First-principles data

According to r2SCAN+rVV10, BrCuLaP (space group R-3m) has a hole mass (in the ab plane) of 2.8 m_e and a hole mass (along c) of 30 m_e.
According to r2SCAN+U+rVV10, Cl$_{6}$PuRbTi (space group C2/c) has a hole mass (along b) of 18 m_e and a hole mass (along a) of 28 m_e.
According to r²SCAN, AuGeInSe$_{3}$ (space group Cmcm) has a hole mass (along b) of 0.29 m_e, a hole mass (along a) of 0.86 m_e and a hole mass (along c) of 1.1 m_e.
At the r²SCAN level, F$_{6}$InLiNa$_{2}$ (space group P2$_{1}$/c) shows a hole mass (at 7° from the normal to the ab plane) of 11 m_e, a hole mass (along b) of 26 m_e and a hole mass (at 7° from a) of 43 m_e.
At the r²SCAN level, BiCaHNa$_{2}$ (space group P4/mmm) shows a hole mass (in the ab plane) of 0.56 m_e and a hole mass (along c) of 0.26 m_e.
According to r2SCAN+rVV10, chromium sesquisulfide (space group R-3m) has a hole mass (in the ab plane) of 1.9 m_e and a hole mass (along c) of 2.0 m_e.
At the r2SCAN+rVV10 level, C13H10ClN3O3 (space group P-1) shows a hole mass (at 20° from a) of 1.0 m_e and a hole mass (at 5° from [1−10]) of 3.2 m_e.
According to r²SCAN, As$_{2}$CuMg$_{2}$O$_{8}$ (space group P-1) has a hole mass (at 2° from a) of 5.1 m_e.
According to r²SCAN, CuO$_{6}$SrTe (space group P312) has a hole mass (in the ab plane) of 12 m_e and a hole mass (along c) of 10 m_e.
According to r²SCAN, KBBF (space group R-3c) has a hole mass (in the ab plane) of 2.2 m_e.
According to r2SCAN+rVV10, Ho$_{2}$K$_{3}$PmS$_{6}$ (space group C2/m) has a hole mass (along a) of 0.64 m_e, a hole mass (along b) of 0.64 m_e and a hole mass (normal to the ab plane) of 3.6 m_e.
At the r2SCAN+rVV10 level, Br$_{6}$PbRb$_{4}$ (space group R-3c) shows a hole mass (in the ab plane) of 4.1 m_e and a hole mass (along c) of 3.3 m_e.